When K2Zr3OF12 [R-3m] is calculated with DFT-r2SCAN, the cell volume (hexagonal axes) is 1473 Å³ and the number of formula units Z is 6. When trigonal Pb<sub>2</sub>GeTe<sub>3</sub> [#156] is calculated with r²SCAN+rVV10, the volume of the conventional unit cell (Z = 1) is 188.5 Å³. We ran PBE+D3(BJ) on Co5MnO12 [C2/m] and found that its conventional cell volume is 366.6 Å³ and its number of formula units Z is 2. We ran PET-MAD-S 1.6 (machine-learned potential) on Zr2TiN3 [C2/m] and found that its unit-cell volume is 135.5 Å³, its number of atoms in the cell is 12 and its volume per atom is 11.29 Å³. We ran DFT-r2SCAN on monoclinic CuS<sub>3</sub>O<sub>9</sub> [#9] and found that its conventional cell volume is 708.8 Å³ and its number of formula units Z is 4. We ran PET-MAD-S 1.6 (machine-learned potential) on tetragonal Cs<sub>4</sub>Li<sub>4</sub>Te<sub>3</sub>Se [#107] and found that its unit cell volume (24 atoms) is 806.4 Å³ and its volume per atom is 33.60 Å³. When SrTi2Si2 [I4/mmm] is calculated with DFT-r2SCAN, the unit cell volume (Z = 2) is 209.9 Å³. When orthorhombic NbAl<sub>2</sub> [#59] is calculated with MACE-MPA-0 (machine-learned potential), the unit cell volume is 98.96 Å³ and the number of atoms in the cell is 6. When Cs28HgZn7P14 [R-3] is calculated with DFT-HSE06, the unit cell volume (hexagonal axes) is 6453 Å³ and the number of formula units Z is 3. We ran r²SCAN+U on cubic titanium difluoride [#225] and found that its unit cell volume is 137.5 Å³ and its number of atoms in the cell is 12. When thio-LISICON Li<sub>4</sub>GeS<sub>4</sub> is calculated with vdW-DF3-opt2, the unit cell volume is 660.6 Å³ and the number of atoms in the cell is 36. We ran DFT-PBEsol on Cd2HgZn2S5 [R3m] and found that its volume of the unit cell (hexagonal axes, 30 atoms) is 676.4 Å³ and its volume per atom is 22.55 Å³. When CdVO3 [Cmcm] is calculated with DFT-PBEsol, the volume of the conventional unit cell is 319.8 Å³ and the number of formula units Z is 4. We ran DFT-r2SCAN on orthorhombic MgAg<sub>3</sub>ZnAl [#63] and found that its volume of the unit cell is 397.2 Å³ and its number of formula units Z is 4. When hexagonal BaPt<sub>2</sub>Bi [#194] is calculated with DFT-r2SCAN, the unit cell volume (8 atoms) is 218.9 Å³. When cubic Hf<sub>4</sub>NiPd<sub>7</sub>Al<sub>4</sub> [#215] is calculated with MACE-MPA-0 (machine-learned potential), the cell volume (Z = 1) is 260.4 Å³ and the volume per atom is 16.28 Å³. We ran HSEsol on orthorhombic cesium telluride [#62] and found that its volume of the unit cell (Z = 4) is 607.7 Å³ and its volume per atom is 50.64 Å³. When Ba2In13BiTe2 [Cmcm] is calculated with DFT-r2SCAN, the unit cell volume is 2236 Å³ and the number of atoms in the cell is 72. We ran vdW-DF2 on tetragonal NbSi<sub>3</sub>C<sub>2</sub>Ge<sub>2</sub> [#115] and found that its volume of the conventional unit cell is 129.9 Å³ and its number of atoms in the cell is 8. When cubic aluminum nitride [#225] is calculated with DFT-r2SCAN, the cell volume V (8 atoms) is 65.83 Å³ and the volume per atom is 8.228 Å³. When monoclinic CaCo<sub>2</sub>O<sub>4</sub> [#15] is calculated with DFT-PBE (remark: not the ground state), the volume of the unit cell is 311.1 Å³ and the number of formula units Z is 4. When monoclinic InAl<sub>5</sub>N<sub>6</sub> [#6] is calculated with TPSS, the volume of the unit cell (Z = 1) is 136.2 Å³ and the volume per atom is 11.35 Å³. When orthorhombic AgAl<sub>5</sub> [#47] is calculated with EAM (force field), the unit cell volume (Z = 1) is 99.96 Å³. When CeBi6O12 [P-1, triclinic] is calculated with DFT-r2SCAN, the cell volume V (38 atoms) is 595.8 Å³.